First-principles data

Compound; Symmetry; Theory; Remark; Result
Pt3AgO; C2/m; r²SCAN; -; "unit cell volume (160 atoms) 2370 Å³; volume per atom 14.81 Å³"
AgBiCl4; C2/m; PBE+D3(BJ); -; "cell volume 330.1 Å³; number of atoms in the cell 12"
FeCu8; I4/mmm; PBEsol; not the ground state; "conventional cell volume (Z = 2) 204.6 Å³; volume per atom 11.37 Å³"
pyrochlore gadolinium zirconate; -; r2SCAN+rVV10; -; "conventional cell volume 1172 Å³; number of atoms in the cell 88"
LaNiN3; C2/m; r²SCAN; -; "volume of the conventional unit cell 319.4 Å³; number of atoms in the cell 20"
Cu2GeS2Te; Cm; r²SCAN; -; "conventional cell volume 250.3 Å³; number of formula units Z 2"
AlSc2InN4; I4/mmm; PBE; -; "unit cell volume 180.2 Å³; number of formula units Z 2; volume per atom 11.26 Å³"
KRuO3; P21/m; r²SCAN; -; "unit cell volume 142.5 Å³; number of atoms in the cell 10"
1T-zirconium diselenide; -; r2SCAN+rVV10; -; "cell volume V 76.86 Å³; number of atoms in the cell 3"
trirutile Ta2VO6; -; MACE-MPA-0 (machine-learned potential); not the ground state; unit cell volume (Z = 2) 216.4 Å³
NaCu4S4; P-3m1; PBE; -; "unit cell volume 155.5 Å³; number of formula units Z 1"
SiO2 (silica); Cmcm; Tersoff (force field); -; "volume of the conventional unit cell 675.6 Å³; number of atoms in the cell 36"
HfFePt2; I4/mmm; r²SCAN; -; "unit cell volume 125.0 Å³; number of formula units Z 2"
TaWO5; C2/c; PET-OMAD-S (machine-learned potential); doubtful: it relaxed to a cell whose proportions differ from the given one's by over 8%; "unit cell volume 338.5 Å³; number of formula units Z 4"
Fe3Cr8S16; C2/m; r²SCAN; -; "cell volume V 931.0 Å³; number of atoms in the cell 54; volume per atom 17.24 Å³"
scheelite-type zirconium silicate; -; PET-OMat-S (machine-learned potential); -; unit cell volume (24 atoms) 241.7 Å³
TaNb2Au6Pb3; Cmmm; r²SCAN; -; "unit cell volume 490.3 Å³; number of atoms in the cell 24"
MnU4N5; Immm; r²SCAN; -; "volume of the conventional unit cell 275.8 Å³; number of atoms in the cell 20; volume per atom 13.79 Å³"
Co2VGa; Fm-3m; r2SCANh; -; unit cell volume (16 atoms) 187.7 Å³
TlAg3S2; P-3m1; PBE; -; "unit cell volume 169.7 Å³; number of atoms in the cell 6; volume per atom 28.29 Å³"
RbLaSe2; R-3m; WC; -; "unit cell volume (hexagonal axes) 399.1 Å³; number of formula units Z 3"
L11 PtCu; R-3m; r²SCAN; -; "volume of the conventional unit cell (hexagonal axes) 81.66 Å³; number of formula units Z 3"
InBiSnS; R3m; PBEsol; -; "cell volume (hexagonal axes) 374.9 Å³; number of formula units Z 3"
CrSiTe3 (chromium silicon telluride); R-3; r2SCAN+rVV10; -; "cell volume V (hexagonal axes, Z = 6) 837.0 Å³; volume per atom 27.90 Å³"